Calculated properties

KBaTiTaO6 (space group R3m, rhombohedral)
functional: r2SCAN
maximum electromechanical coupling coefficient k_t²: 51.8 %
maximum longitudinal piezoelectric constant e33: 9.95 C/m2
max. clamped-film piezoelectric constant e31,f: 20.53 C/m2
g33,max: 82.9 mV m/N
max. harvester FoM e31,f²/ε: 140.6 GPa
hydrostatic piezoelectric coefficient dh: 30.4 pC/N